When the GaZr₂(PO₄)₃ (112̄0) surface (No. 167) (terminated by 2 O, with half a layer of O, P, half a layer of O, 2 P, 2 O and 4 O beneath) is calculated with r2SCAN, the energy of occupied surface states above the valence band maximum is 2.74 eV and the mean of the two principal surface stresses (tension positive) is -0.1 N/m.
When the Ti₃SnO₈ (100) surface (No. 65) is calculated with band alignment in G0W0 (on r2SCAN's bands) (remark: edges about 0.5 eV deeper on a face of like energy), the IP (G0W0, most stable surface) is 8.06 eV and the E_vac − E_CBM (G0W0, most stable face) is 4.60 eV.
We ran r2SCAN on GdIn₃ (No. 221) and found that its absolute value of the nuclear quadrupole coupling constant of indium is 221 MHz and its highest-frequency In NQR line is 36.9 MHz.
We ran r2SCAN on Rh₂Cu₂Zn₃ (No. 166) and found that its plasma frequency is 5.14 eV, its root mean square (RMS) electron velocity on the Fermi surface is 5.59 ×10⁵ m/s, its ρ·λ is 11.3 ×10⁻¹⁶ Ω m², its smallest intraband plasma frequency is 4.29 eV, its largest intraband plasma frequency is 5.51 eV and its resistivity–mean free path product along the best axis is 10.6 ×10⁻¹⁶ Ω m².
We ran r2SCAN on Sc₆BiAs₂Se₃ (No. 12) and found that its average Bader charge of Sc is 1.62 e, its average Bader charge of Bi is -1.50 e, its average Bader charge of As is -1.87 e and its average Bader charge of Se is -1.49 e.
When TmAgSi (P-62m) is calculated with r2SCAN, the solar absorptivity of the opaque material is 51 %, the fraction of daylight transmitted by a 10-nm-thick film is 25 %, the hyperbolic bandwidth is 0.00 eV and the absorptive part ε2 of the interband dielectric function averaged from 800 to 2500 nm is 20.
When laffittite (AgHgAsS₃) is calculated with r2SCAN + spin-orbit coupling, the intrinsic S(900 K) along the σ_max axis is -538 μV K⁻¹, the undoped Seebeck coefficient along the second-best conducting direction at 900 K is -762 μV K⁻¹ and the intrinsic Seebeck coefficient along the least conductive principal axis at 900 K is -363 μV K⁻¹.
We ran r2SCAN+rVV10 on a film of P6₃mc InN(101̄0) on I4/m Ba₂CaWO₆(101), lattice match 3 and found that its work of separation is 1.32 J/m^2, its shortest film–substrate distance is 2.19 Å and its interface dipole Δ is 2.84 eV.
We ran r2SCAN+rVV10 on RbAg₂OsBr₈ (No. 2) and found that its N_4d(EF) of Ag in states/(eV·Ag atom) is 0.33, its N_5d(EF) of Os in states/(eV·Os atom) is 0.93 and its N_4p(EF) of Br in states/(eV·Br atom) is 0.29.
When MnFe₂Co₃ (No. 123) is calculated with r2SCAN, the formation energy from the elements is -0.2 eV per atom.
When WCu₃Al₄ (No. 65) is calculated with MACE-MPA-0 (machine-learned potential), the formation energy from the elements is -0.1 eV per atom.
We ran HISS+SOC on Ti₂GaN (No. 194) (-0.8% axial strain in the [11̄00] direction) and found that its average DOS within approximately ±0.2 eV of the Fermi level is 0.307 states/eV per atom.
When Na₂Tl₂CoF₆ (No. 12) is calculated with r2SCAN+U, the effective valence band density of states (300 K) is 6.4e+19 cm⁻³, the valence-band separation Ev1 − Ev2 within the VBM spin channel is 0.08 eV and the absolute VBM↑–VBM↓ separation is 0.40 eV.
When Sr₆HoSc(BO₃)₆ (No. 148) is calculated with r2SCAN (remark: 4f levels left out), the energy above the ground-state hull is 0.0 meV atom⁻¹ and the density is 4.51 g/cm³.
We ran PBEsol on MgTiTeO6 (P312) and found that its cell volume per atom is 11 Å³/atom.
When holes in AuSbO₃ (No. 12) is calculated with HSE06 + spin-orbit coupling, the S (600 K, doping 1e+18 cm⁻³) is 220 μV K⁻¹, the S (600 K, doping 1e+19 cm⁻³) is 379 μV K⁻¹, the S (600 K, doping 1e+20 cm⁻³) is 199 μV K⁻¹ and the S (600 K, doping 1e+21 cm⁻³) is 65 μV K⁻¹.
We ran r2SCAN on a dilute Hf solute in Co2Ta9S6 (P-62m) (remark: it replaces Ta) and found that its ΔH_soln (at solute saturation) is 0.49 eV and its volume difference relative to the pure host is 3.8 Å³ per solute atom.
When TaWMo3 (Cm) (-3.6% biaxial strain in the (001) plane, other dimensions held) is calculated with r2SCAN, the average nearest-neighbor distance is 2.637 Å, the shortest Ta nearest-neighbour distance is 2.667 Å and the maximum first-shell Ta–neighbour separation r_max is 2.765 Å.
When CaCuCrS3 (P21/m) is calculated with r2SCAN, the B/G is 1.84, the longitudinal sound velocity is 5.61 km s⁻¹, the shear wave velocity is 3.15 km s⁻¹, the Debye-averaged speed of sound is 3.51 km s⁻¹, the Debye characteristic temperature is 399 K and the κph,min is 0.97 W/mK.
When the carbon–tungsten complex (CO–WHf) in m-HfO₂ is calculated with HSE06 (remark: C_O–W_Hf(+5) has rearranged away from the named sites; C_O–W_Hf can rearrange into a lower defect), the metastable (5+/6+) transition level above the valence band is 1.28 eV and the metastable (5+/6+) transition level below the conduction band is 4.40 eV.
We ran r2SCAN on Cu₅ZnP (No. 123) and found that its K0 is 138 GPa.
We ran HSE06 on NaLaTi₂O₆ (No. 31) and found that its calculated minimum direct energy gap is 3.74 eV and its calculated band-gap energy (incl. SOC) is 3.67 eV.
We ran r2SCAN+rVV10 on amorphous 89.5ZrO₂–10.5Y₂O₃ (mol%) (remark: a learned potential made the glass; this method failed its lab check; its conductivities tend to be low) and found that its kAF (T = 100 K) is 0.499 W/mK, its kAF (T = 150 K) is 0.706 W/mK, its kAF (T = 200 K) is 0.850 W/mK, its kAF (T = 250 K) is 0.949 W/mK, its kAF (T = 400 K) is 1.10 W/mK and its kAF (T = 500 K) is 1.15 W/mK.
We ran r2SCAN + spin-orbit coupling on Ca₃AgO₄ (No. 65) and found that its Ag orbital magnetic moment (spin quantization axis along b) is 0.006 μ_B and its local orbital moment on Ag for spin quantisation along the a axis is 0.079 μ_B.